K3H2F (P-3m1) | TASK | calculated smallest direct gap: 6.742 eV
AlNF (C2/m), constrained to the InNF lattice | optB86b-vdW | calculated smallest direct gap: 1.352 eV
Pb2CaMoO6 (C2/m), on the lattice of Ba2CaMoO6 | HSE | calculated smallest direct gap: 2.771 eV
CsHg2GaSe4 (I222) | LDA | calculated smallest direct gap: 1.033 eV
Tl2TiBr6 (C2/m), constrained to the Tl2ZrBr6 lattice | M05-2X | calculated smallest direct gap: 5.519 eV
ilmenite-type CdSnO3, -2% axial strain in the [11-20] direction | HSE | calculated smallest direct gap: 2.893 eV | strain-induced change in total energy: 2.902 meV per atom | axial stress under uniaxial loading (tensile positive): -3.502 GPa; vs expt.: unstrained CdSnO3 (ilmenite, R-3): band gap 3.07 eV
Cd2CuInS4 (I-42m) | HLE16 | calculated smallest direct gap: 1.624 eV
chalcopyrite BeSiAs2 (I-42d) | HSE | calculated smallest direct gap: 1.697 eV
LiBa4Ta3O12 (Im-3m) | HSE | calculated smallest direct gap: 4.541 eV | median ħω of optical transitions: 10.36 eV
C5H3BrN2Te2 (P1), 4 GPa | rVV10 | calculated smallest direct gap: 0.637 eV
FeSbTe (P21/c), +2.25% axial strain in the [100] direction | AM05 | calculated smallest direct gap: 0.411 eV
ordered SnS0.25Se1.75 (Cm) | HSE06+D3(BJ) | calculated smallest direct gap: 1.465 eV